Computed values

formula  symmetry  method  result
tetragonal TiZrPb$_2$O$_6$  P4/mmm, #123  DFT-PBEsol  unit cell volume 130.8 Å³; number of atoms in the cell 10; volume per atom 13.08 Å³
orthorhombic Au$_2$EuGe$_2$  Fmmm, #69  SevenNet-l3i5 (machine-learned potential)  unit cell volume (Z = 4) 431.5 Å³
Zn4SSeTe2  I-42m, #121  DFT (r2SCAN)  unit cell volume 395.1 Å³; number of formula units Z 2
rhombohedral GaMgSbTe  R3m, #160  r²SCAN+rVV10  unit cell volume (hexagonal axes) 371.5 Å³; number of formula units Z 3